Calculated properties

SrScPd2Al4 [#38] by DFT (r2SCAN) (remark: metallic, and in good metals electrons carry most of the heat) -> bulk over shear modulus 1.94, longitudinal sound speed 5.01 km/s, transverse sound speed 2.77 km/s, mean sound speed 3.08 km/s, Debye temperature 342 K, minimum lattice thermal conductivity 0.81 W/(m K)
B2 TiCo [Pm-3m], (111) surface, ending in Ti over Co by DFT (r2SCAN) -> work function 2.95 eV